DFT results

Formula; Space group; System; Functional; Remark; Result; measured
RbSrSb; P4/nmm; -; r2SCAN+rVV10; -; "ρ_calc 3.63 g/cm^3; ΔE vs. competing phases 29 meV per atom; cohesive energy 2.81 eV per atom"; -
Mo5S3Se7; Cm; Te substituting for S (site 2 of 3), 11.1% Te; GFN1-xTB (tight binding); -; "theoretical widest gap in the density of states around E_F 1.030 eV; theoretical E_LUMO − E_HOMO 1.030 eV"; -
BaGeN₂ (100) surface; Cmce; -; r2SCAN+rVV10; -; "VBM depth below vacuum (semi-local functional) 4.86 eV; surface electron affinity (semilocal DFT) 2.15 eV"; -
AsSeS; C2/m; -; HSE06 + spin-orbit coupling; -; "intrinsic electrical conductivity divided by the relaxation time at 600 K 0.012 ×10¹⁸ per Ω m s; intrinsic electrical conductivity divided by the relaxation time at 900 K 0.23 ×10¹⁸ per Ω m s"; -
NbOIBr₂; C2; -; r2SCAN+rVV10; -; incompressibility 18 GPa; -
Eu3P6O6N8; P-3; -; DFT (r2SCAN); -; "⟨q_Bader⟩(Eu) 1.67 e; ⟨q_Bader⟩(P) 3.70 e; ⟨q_Bader⟩(O) -1.57 e; ⟨q_Bader⟩(N) -2.22 e"; -
Sc₅Pd₆Zn; Immm; -; DFT (r2SCAN); -; formation energy from the elements -0.9 eV per atom; -
Zn₄O₃S; I4̄2m; -; r2SCAN + spin-orbit coupling; -; "undoped a-axis Seebeck coefficient at 900 K -524 uV/K; intrinsic Seebeck coefficient along the c axis at 900 K -576 uV/K"; -
SrAl₂Si₂O₈; C2/c; -; DFT (r2SCAN); -; "ρ_calc 3.07 g/cm^3; ΔE vs. competing phases 9 meV per atom; cohesive energy 6.42 eV per atom"; density 3.08 g/cm³ (monocelsian)
MnIrS₃; R3̄; -; DFT (r2SCAN); -; "mean Mn on-site force constant 104 N/m; mean Ir on-site force constant 272 N/m; mean S on-site force constant 164 N/m"; -
Na2Cu3Ge4O12; P-1; -; DFT (r2SCAN); -; "phonon cutoff frequency 905 cm⁻¹; highest zone-center longitudinal optical phonon frequency 905 cm⁻¹; phonon band center 371 cm⁻¹; Debye temperature from the mean phonon frequency 713 K; maximum phonon gap width Δω_max 166 cm⁻¹; vibrational zero-point energy 69.1 meV per atom"; -
hexagonal CdS (112̄0) on a tetragonal CuInS₂ (101) substrate; -; -; r2SCAN+rVV10; -; "separation work 0.606 J/m²; shortest interfacial contact distance 2.52 Å; interface dipole barrier -0.161 eV"; -
CrCoAl₂; P4/mmm; -; DFT (PBEsol); -; net magnetization 0.1 μB/atom; -
Co₂ZnGa₂; P4/mbm; -; DFT (r2SCAN); -; "saturation magnetization 0.32 T; electron spin polarisation at ε_F -4 %"; -
fcc Pt (110)/rhombohedral RbIO₃ (112̄0); -; -; r2SCAN+rVV10 with HSE06 band edges; this method failed a lab check: a barrier's change between two metals on one substrate; "electron Schottky barrier 1.22 eV; hole Schottky barrier 2.37 eV"; -
melt-quenched amorphous (TiO₂)₀.₅₄(SrO)₀.₂₂(ZrO₂)₀.₁₅(HfO₂)₀.₀₉; -; -; DFT (r2SCAN); a learned potential made the glass; static k value 21.844; -
ZrTi₂Cu; Cmcm; -; DFT (r2SCAN); -; average volume per atom 17 A^3/atom; -
melt-quenched amorphous Hf₁₈.₁₈Si₁₈.₁₈N₁₈.₁₈O₄₅.₄₅ (at.%); -; Ga incorporated on the Si site, site-averaged; hybrid DFT (HSE06); "this method failed its lab check in oxides; a learned potential made the glass; the carrier often lies away from the defect"; "(0/-1) defect level above the top of the valence band 0.93 eV; (0/-1) defect level below the bottom of the conduction band 3.45 eV; (-1/-2) defect level above the top of the valence band 4.10 eV; (-1/-2) defect level below the bottom of the conduction band 0.29 eV; (-2/-3) defect level above the top of the valence band 3.73 eV; (-2/-3) defect level below the bottom of the conduction band 0.66 eV"; -
cubic VN (100)/cubic Na₂Se (111); -; -; r2SCAN+rVV10 with HSE06 band edges; this method failed a lab check: a barrier's change between two metals on one substrate; "electron Schottky barrier 1.36 eV; hole Schottky barrier 1.59 eV"; -
MgGa₂Se₂S₂; R3̄m; p-type transport; HSE06 + spin-orbit coupling; -; "max. power factor/τ (T = 300 K) 11 ×10¹⁰ W/(m K² s); max. power factor/τ (T = 600 K) 25 ×10¹⁰ W/(m K² s); max. power factor/τ (T = 900 K) 39 ×10¹⁰ W/(m K² s)"; -
RbCaICl₂; P4/mmm; -; r2SCAN+rVV10; -; "E above hull 61 meV per atom; cohesive energy 3.75 eV per atom; ρ_calc 3.06 g/cm^3; ΔH_f (incl. SOC) -2.316 eV per atom"; -
Hf₂InC MAX phase; -; -; DFT (r2SCAN); -; interband ε_2 averaged over 800–2500 nm 20; -
Ru₂PtAl₄; R3̄m; -; MACE-MPA-0 (machine-learned potential); -; "G_H 81.66 GPa; polycrystalline Young's modulus (Hill) 212.8 GPa; C11 304.2 GPa; C12 121.2 GPa; C13 122.9 GPa; C33 279.6 GPa"; -
Ni₂HfGeO₆; R3; at T = 300 K; r2SCAN+U; -; "phononic part of the thermal conductivity for heat flow along the crystallographic a axis 11 W m-1 K-1; b-axis lattice thermal conductivity 11 W m-1 K-1; κ_ph ∥ c 12 W m-1 K-1"; -